Calculated properties

CdLiNaI4 (No. 10) by MACE-MPA-0 (machine-learned potential) -> volume of the conventional unit cell 247.3 Å³, number of formula units Z 1
NaAlP2Se3S3 (P1) by r²SCAN+D3(BJ) -> volume of the conventional unit cell 224.3 Å³, number of formula units Z 1
In5Pt3La2 (No. 36) by r²SCAN -> volume of the conventional unit cell (Z = 4) 913.2 Å³
Pt7ScCa2As3 (No. 119) by r²SCAN -> volume of the conventional unit cell (26 atoms) 475.0 Å³
AlAg4 (No. 12) by PET-MAD-S 1.6 (machine-learned potential) -> volume of the conventional unit cell 169.1 Å³, number of formula units Z 2
BaAl2Si2 (P-3m1) by PET-OMat-S (machine-learned potential) -> volume of the conventional unit cell (5 atoms) 123.4 Å³
Ni2Ir2GeSi (No. 99) by rev-vdW-DF2 -> volume of the conventional unit cell 77.65 Å³, number of formula units Z 1
InLiCs2I4 (No. 10) by mBEEF (remark: doubtful: it relaxed to a cell whose proportions differ from the given one's by over 8%) -> volume of the conventional unit cell 392.5 Å³, number of atoms in the cell 8